{"formula": "Bi11Sb", "sg": "No. 8", "xc": "r²SCAN+rVV10", "electric field gradient V_zz at Sb [×10²¹ V/m²]": -5.79, "Sb NQCC (absolute value) [MHz]": 76.1, "highest pure quadrupole resonance frequency of antimony [MHz]": 22.8}
{"formula": "In3MgLa12", "sg": "No. 123", "xc": "r2SCAN", "unscreened plasma frequency [eV]": 2.91, "square root of the mean-square Fermi velocity [×10⁵ m/s]": 3.08, "bulk resistivity × electron mean free path [×10⁻¹⁶ Ω m²]": 20.3, "ω_p,min [eV]": 2.65, "maximum plasma frequency [eV]": 3.03, "figure of merit ρλ along the optimal transport axis [×10⁻¹⁶ Ω m²]": 18.4}
{"formula": "MgHN", "sg": "No. 40", "case": "(110) facet, t_film = 3.5 Å", "xc": "HSE06", "surface energy [J/m²]": 0.91}
{"formula": "MnB2I8", "sg": "C2/m", "xc": "r²SCAN+U+rVV10", "computed E_gap [eV]": 2.47}
{"formula": "TbNaS2", "sg": "No. 166", "xc": "SevenNet-0 (machine-learned potential)", "volume per atom [Å³ per atom]": 23.3}
{"formula": "ScBiTeO6", "sg": "No. 163", "case": "(10-10) facet, terminated by Sc (out of ScTe), with 2 O, 2 O, Te (out of ScTe) and 2 O beneath, from the bulk band edges", "xc": "HSE06", "surface ionization potential [eV]": 6.18}
{"formula": "Ti5Si2Te", "sg": "No. 140", "xc": "r2SCAN", "electric field gradient V_zz at Si [×10²¹ V/m²]": 2.47, "quadrupole asymmetry parameter for silicon": 0.22, "electric field gradient V_zz at Te [×10²¹ V/m²]": 9.10, "quadrupole asymmetry parameter for tellurium": 0.00}
{"formula": "K2Cr3O10", "sg": "P21/c", "xc": "r2SCAN", "formation enthalpy [eV atom⁻¹]": -1.93}